Ru2Ir2Zn [P-3m1] | r2SCAN meta-GGA | volume of the conventional unit cell 68.95 Å³ | number of formula units Z 1 | volume per atom 13.79 Å³
Au5Sn [R32] | PET-OMat-S (machine-learned potential) | volume of the conventional unit cell (hexagonal axes, Z = 3) 340.1 Å³ | volume per atom 18.89 Å³
Mg6CuGa2 [P-62m] | DFT (PBEsol) | volume of the conventional unit cell (9 atoms) 169.0 Å³ | volume per atom 18.78 Å³
BaI2 [P-3m1] | PBEsol+D3(BJ) | volume of the conventional unit cell (Z = 1) 140.5 Å³
cubic BaPbO3 [Pm-3m] | rev-vdW-DF2 | volume of the conventional unit cell 81.43 Å³ | number of formula units Z 1 | volume per atom 16.29 Å³
La4AuGeN [Cmcm] | r2SCAN meta-GGA | volume of the conventional unit cell (Z = 4) 774.5 Å³
Sn2Se3 [Pnma] | r2SCAN+rVV10 | volume of the conventional unit cell (Z = 4) 558.6 Å³ | volume per atom 27.93 Å³
YGaAl2N4 [P-42m] | DFT (PBEsol) | volume of the conventional unit cell (8 atoms) 99.02 Å³
La3SnO [Pm-3m] | SevenNet-l3i5 (machine-learned potential) | volume of the conventional unit cell (5 atoms) 130.3 Å³
ScTiCu4Sn2 [P4/mmm] | r2SCAN meta-GGA | volume of the conventional unit cell 125.0 Å³ | number of atoms in the cell 8
WRe3Fe4P4 [Pmc21] | r2SCAN meta-GGA | volume of the conventional unit cell 280.6 Å³ | number of formula units Z 2
LaInZnSe3 [P21/m] | HSE06 hybrid DFT | volume of the conventional unit cell (12 atoms) 373.1 Å³ | volume per atom 31.09 Å³
Sc4Ti3O12 [P-1] | r2SCAN meta-GGA | volume of the conventional unit cell 203.7 Å³ | number of atoms in the cell 19
SrPbBr [R-3m] | r2SCAN meta-GGA (remark: doubtful: it relaxed to a cell whose proportions differ from the given one's by over 8%) | volume of the conventional unit cell (hexagonal axes) 642.8 Å³ | number of atoms in the cell 18 | volume per atom 35.71 Å³
Ge2Si3 [Imm2] | PET-OMAD-S (machine-learned potential) | volume of the conventional unit cell (20 atoms) 419.5 Å³
Si5Se7 [C2/m] | DFT (PBEsol) | volume of the conventional unit cell (Z = 2) 492.3 Å³
SrMnO3 [Pnma] | r2SCAN+U | volume of the conventional unit cell (Z = 4) 252.6 Å³
SnMoO2F6 [Amm2] | r2SCAN+U+rVV10 | volume of the conventional unit cell (20 atoms) 250.6 Å³ | volume per atom 12.53 Å³
LaSi2TaO8 [I-4m2] | r2SCAN meta-GGA | volume of the conventional unit cell 283.2 Å³ | number of atoms in the cell 24
GaAl2PAs2 [I-4m2] | DFT (PBEsol) | volume of the conventional unit cell (12 atoms) 263.7 Å³
LuSc3S4 [Pm-3m] | MACE-MPA-0 (machine-learned potential) | volume of the conventional unit cell (8 atoms) 145.8 Å³ | volume per atom 18.22 Å³
CaSe2 [C2/c] | HSE06 hybrid DFT | volume of the conventional unit cell (Z = 4) 312.9 Å³
TiMoS4 [P-6m2] | GFN1-xTB (tight binding) (remark: doubtful: it relaxed to a cell whose proportions differ from the given one's by over 8%) | volume of the conventional unit cell (6 atoms) 105.6 Å³
Co2CuAl4 [I4/mmm] | r2SCAN meta-GGA | volume of the conventional unit cell (Z = 2) 185.5 Å³
Be2Ta [P6/mmm] | HISS | volume of the conventional unit cell 33.70 Å³ | number of atoms in the cell 3
Nb5Cr [P4/mmm] | MACE-MPA-0 (machine-learned potential) | volume of the conventional unit cell 102.7 Å³ | number of atoms in the cell 6
InBAl2Sb2P2 [Pmm2] | DFT (PBEsol) | volume of the conventional unit cell 182.6 Å³ | number of formula units Z 1
RuTiAl [I4mm] | DFT-LDA (remark: doubtful) | volume of the conventional unit cell (6 atoms) 85.00 Å³
alpha-NaAlO2 | DFT (PBEsol) | volume of the conventional unit cell (hexagonal axes) 113.9 Å³ | number of formula units Z 3
CaLa15ThIr15O48 [P1] | r2SCANh | volume of the conventional unit cell 1019 Å³ | number of atoms in the cell 80
In2Ga2PSb3 [R3m] | DFT (PBEsol) | volume of the conventional unit cell (hexagonal axes) 700.3 Å³ | number of atoms in the cell 24 | volume per atom 29.18 Å³
Y5GaAl4 [P4/mmm] | r2SCAN meta-GGA | volume of the conventional unit cell 232.5 Å³ | number of atoms in the cell 10 | volume per atom 23.25 Å³